DFT results

Crystal	Symmetry	Functional	B (hydrostatic compression) [GPa]
gadolinium lutetium oxide GdLu₃O₆	R3, rhombohedral	r²SCAN, under hydrostatic pressure	153